DFT results

Crystal  Symmetry  System  Theory  Remark  Result
CaBi2HfO6  R3, #146  Cr dopant on a Hf site  r2SCAN with HSE06 band edges  further charges may be stable  zero-phonon line for electron capture in charge state 0 2.69 eV; relaxation energy E_rel (electron capture, initial charge 0) 1.15 eV; average phonon energy ⟨ħω⟩ for electron trapping at a defect of charge 0 64 meV; lower bound on the Huang–Rhys factor S for electron capture in charge state 0 18.0; classical barrier for nonradiative electron capture in the 0 charge state 0.52 eV; PL band maximum ħω_max for radiative capture of a CBM electron in charge state 0 1.54 eV
Th2Mn2Si2C  C2/m  -  r2SCAN meta-GGA  -  absolute value of the spin moment μS at the Mn site (SOC included) 2.64 μ_B
ordered Ta0.2Nb0.8C  Immm, #71  -  r2SCAN meta-GGA  -  mean Bader effective charge QB of Ta 2.02 e; mean Bader effective charge QB of Nb 1.84 e; mean Bader effective charge QB of C -1.88 e
La2In  Pnma, #62  -  r2SCAN meta-GGA  -  bulk resistivity times mean free path along the axis where the product is largest 34.9 ×10⁻¹⁶ Ω m²; spin polarization of the current 28 %